Calculated properties

At the r2SCAN+rVV10 level, BeIn2Se4 (I-42m) (at 600 K) shows an ω at 50% κ$_{ph}$ accumulation of 35 1/cm and an ω at 90% κ$_{ph}$ accumulation of 66 1/cm.

At the DFT (PBEsol) level, a C atom occupying an O lattice site in rhombohedral double perovskite Ba$_2$BiTaO$_6$ (1 in 18) shows an energy of substitution of 8.06 eV.

At the hybrid DFT (HSE06) level, the (11-1) surface of C3H12Li2N6O7S (C2/c) (ending in H3O over Li, from the bulk band edges) shows a surface electron affinity (EA) of 0.13 eV.

According to DFT (r2SCAN), chalcopyrite CuAlS2 (I-42d) has a percent a-axis strain at 1% volumetric strain of 0.36 and a Δc/c (%) per 1% ΔV/V of 0.28.